Calculated properties

Pt2ZrLaGe2 (space group P-3m1, No. 164), in the unit cell of LaZrNi2Ge2
functional: HSE06
calculated band gap Eg: 0.0 eV

Sb2F7 (space group P21/m, No. 11)
functional: HSE06
calculated band gap Eg: 5.3 eV

Mg5Te4S (space group I-4m2, No. 119)
functional: an optimally tuned hybrid with spin-orbit coupling
calculated band gap Eg: 3.7 eV

Sr2CaB2O6 (space group C2/m, No. 12)
functional: HSE06
calculated band gap Eg: 5.7 eV